DFT results

1. ordered In0.5Al0.5P in No. 156: DFT (PBEsol) elastic constant C13 40.84 GPa, elastic constant C33 153.5 GPa, elastic constant C44 30.28 GPa, ν_H 0.289, Vickers hardness (empirical model) 5.602 GPa, longitudinal sound speed in the polycrystalline material 5.805 km s⁻¹
2. Cl6 Cs2 In1 Li1 in No. 225: r2SCAN+rVV10 E_f -2.04 eV atom⁻¹
3. Cl16 Ga4 Hg11 P4 in No. 12, -1% uniaxial strain along [001]: DFT (PBEsol) calculated VBM–CBM gap 2.32 eV
4. Gd2PdN2 in I4/mmm: r2SCAN meta-GGA E_f -1.45 eV atom⁻¹
5. Br1 I1 Pt1 in No. 2: r2SCAN+rVV10 calculated smallest direct gap 0.98 eV
6. HgSiO3 in R-3: HSE06 hybrid DFT E_f -1.65 eV atom⁻¹
7. Hf2 Si3 Ti1 in No. 164: vdW-DF-cx mean atomic volume 17.8 Å^3/atom
8. Co1 F6 Ni1 in No. 148: r2SCAN meta-GGA density 4.45 g/cm³, cohesive energy 3.88 eV atom⁻¹
9. Te4 Ti1 Tl4 in No. 14: r2SCAN+rVV10 bulk modulus K 20 GPa
10. Li8NS in Pm-3m: r2SCAN meta-GGA E_f -0.36 eV atom⁻¹
11. Ag1 Te2 Y1 in No. 156: r2SCAN, of the electrons alone, at long wavelengths birefringence magnitude 0.084, optical index n 2.960
12. 3R-TaSe2 in R3m: rev-vdW-DF2 density 8.53 g/cm³, total density of states (TDOS) at E_F 0.89 per eV per atom; vs experiment: density 8.6 g/cm³ (3R)
13. Bi2 I2 O8 Th3 in No. 166: r2SCAN+rVV10 E_f -2.93 eV atom⁻¹
14. Co3 Fe4 Ge1 in No. 229: r2SCAN meta-GGA mean atomic volume 11.8 Å^3/atom
15. CaTi2N3 in P-3m1: r2SCAN meta-GGA E_f -1.73 eV atom⁻¹
16. C5 Mo1 Ti4 in No. 166: r2SCAN meta-GGA E_f -0.80 eV atom⁻¹